First-principles data

InSb [P4/mmm] by PBEsol → volume of the unit cell (Z = 1) 54.02 Å³, volume per atom 27.01 Å³
Cd2SbSe2I3 [R3m] by r²SCAN → volume of the unit cell (hexagonal axes, Z = 3) 790.3 Å³, volume per atom 32.93 Å³
Li$_8$HfO$_6$ [R$\bar{3}$] by PBE → volume of the unit cell (hexagonal axes, Z = 3) 404.5 Å³
InGaSbAs [P4/nmm] by r²SCAN → volume of the unit cell (8 atoms) 191.3 Å³, volume per atom 23.91 Å³
YNbO$_4$ [P$\bar{4}$m2] by TPSS → volume of the unit cell 70.03 Å³, number of atoms in the cell 6
MgHg$_3$S$_4$ [P$\bar{4}$3m] by HSE06 → volume of the unit cell 201.4 Å³, number of formula units Z 1
Y$_2$CoNi$_3$Si$_4$ [P$\bar{4}$m2] by r²SCAN → volume of the unit cell (10 atoms) 146.4 Å³
Sr$_7$LaTa$_4$Nb$_2$V$_2$O$_{24}$ [C2] by r²SCAN → volume of the unit cell (Z = 2) 1033 Å³
NaBiCu$_2$F$_8$ [I422] by r²SCAN → volume of the unit cell 307.2 Å³, number of atoms in the cell 24
CoFePdNi [P2/m] by PBEsol → volume of the unit cell 47.46 Å³, number of atoms in the cell 4, volume per atom 11.87 Å³
GeMo$_3$C$_3$Sn [Amm2] by PET-OMat-S (machine-learned potential) → volume of the unit cell 254.8 Å³, number of atoms in the cell 16, volume per atom 15.93 Å³
KNH$_2$ [P2$_1$/m] by vdW-DF3-opt2 → volume of the unit cell 102.9 Å³, number of atoms in the cell 8